Crystal	Method	Remark	Result
cubic HfN(100) deposited on tetragonal MgF2(100)	r2SCAN+rVV10 with HSE06 band edges	this method failed a lab check: a barrier's change between two metals on one substrate	n-type SBH 1.60 eV; p-type SBH 8.03 eV
monoclinic HfTe3(001) deposited on trigonal HfS2(0001)	r2SCAN+rVV10 with HSE06 band edges	this method failed a lab check: a barrier's change between two metals on one substrate	n-type SBH 0.31 eV; p-type SBH 1.54 eV
AlSb(001)–Pt2Si interface	r2SCAN with HSE06 band edges	this method failed a lab check: a barrier's change between two contacts on one III–V crystal; this method failed a lab check: a barrier's change between two nitrides or other such compounds on Si or Ge	n-type SBH 1.12 eV; p-type SBH 0.451 eV
I4/mcm CuAl2(110) on Aea2 Si2CN4(100)	r2SCAN+rVV10 with HSE06 band edges	this method failed a lab check: a barrier's change between two metals on one substrate	n-type SBH 2.82 eV; p-type SBH 2.94 eV
Pt3Sn(111) on top of HfO2(001) (tetragonal zirconia structure)	r2SCAN+rVV10 with HSE06 band edges	-	n-type SBH 2.08 eV
amorphous AlGaO3 on Ge	r2SCAN with hybrid band edges	a learned potential made the glass; this method failed its lab check	electron injection barrier 1.301 eV; hole injection barrier 3.907 eV
marcasite-type CuSe2(101) deposited on proustite Ag3AsS3(11-20)	r2SCAN+rVV10 with HSE06 band edges	this method failed a lab check: a barrier's change between two metals on one substrate	n-type SBH 1.59 eV; p-type SBH 0.19 eV
1L-WSSe (S side down) supported on Ru(10-10)	r2SCAN+rVV10 with HSE06 band edges	this method failed a lab check: a barrier's change between two contacts, against spectra	n-type SBH 0.684 eV; p-type SBH 1.246 eV
RuAl(110) on Sr-ended SrHfO3(010) (orthorhombic perovskite structure)	r2SCAN+rVV10 with HSE06 band edges	-	n-type SBH 2.36 eV
cubic NbC(100) deposited on tetragonal CuGaSe2(110)	r2SCAN+rVV10 with HSE06 band edges	this method failed a lab check: a barrier's change between two metals on one substrate	n-type SBH 0.73 eV; p-type SBH 0.63 eV
Tl(0001) on top of C(110) (diamond structure)	r2SCAN+rVV10 with HSE06 band edges	-	n-type SBH 3.95 eV
I4/mmm NbPd3(112) on Fd-3m C(110), fit 2	r2SCAN+rVV10 with HSE06 band edges	this method failed a lab check: a barrier's change between two metals on one substrate	n-type SBH 3.96 eV; p-type SBH 1.34 eV
ScGa2 on AlGaSb2(001)	r2SCAN with HSE06 band edges	this method failed its lab check	n-type SBH 0.26 eV; p-type SBH 0.59 eV
InP(001)–NbGe2 interface	r2SCAN with HSE06 band edges	this method failed a lab check: a barrier's change between two contacts on one III–V crystal; this method failed a lab check: a barrier's change between two nitrides or other such compounds on Si or Ge	n-type SBH 0.45 eV; p-type SBH 0.89 eV
cubic Pd3Sn(100) deposited on tetragonal BaTe3(001)	r2SCAN+rVV10 with HSE06 band edges	this method failed a lab check: a barrier's change between two metals on one substrate	n-type SBH 0.249 eV; p-type SBH 1.13 eV
tetragonal VNi3(001) deposited on cubic NaF(100)	r2SCAN+rVV10 with HSE06 band edges	this method failed a lab check: a barrier's change between two metals on one substrate	n-type SBH 1.53 eV; p-type SBH 7.31 eV